DFT results

[r²SCAN] SrNbF7 [P21/m]: highest polar longitudinal optical phonon frequency = 686 cm⁻¹
[r²SCAN+U and HSE06] CuCoGaO4 [Imma]: highest polar longitudinal optical phonon frequency = 664 cm⁻¹
[r²SCAN and HSE06] orthorhombic Sc₃IrO₇ [No. 20]: highest polar longitudinal optical phonon frequency = 849 cm⁻¹
[r²SCAN and HSE06] rhombohedral BiRuF₆ [No. 148]: highest polar longitudinal optical phonon frequency = 584 cm⁻¹
[r²SCAN] Zn2B2O5 [P-1]: highest polar longitudinal optical phonon frequency = 1538 cm⁻¹
[r²SCAN] monoclinic SrCaLaBiO₆ [No. 7]: highest polar longitudinal optical phonon frequency = 618 cm⁻¹
[r²SCAN and r²SCAN+rVV10] monoclinic Ba₄WN₄Cl₂ [No. 11]: highest polar longitudinal optical phonon frequency = 908 cm⁻¹